Simulation summary

Q: What does r2SCAN meta-GGA give for Pt$_{4}$BiAs$_{4}$P$_{2}$ (space group Cc)?
A: The density is 10.92 g/cm³, the cohesive energy is 4.47 eV/atom and the states at Fermi level is 0.233 per eV per atom.

Task: estimate the r2SCAN meta-GGA result for CsNa(IO$_{3}$)$_{2}$ (space group R3).
Answer: net magnetic moment 0.00 μB/atom

Task: estimate the r2SCAN meta-GGA result for LiCu(BF$_{4}$)F$_{2}$ (space group C2/m).
Answer: volume 14.0 Å³/atom

Task: estimate the HSE06 hybrid DFT result for LiBe2BO4 (space group Pmn21).
Answer: calculated band gap 9.72 eV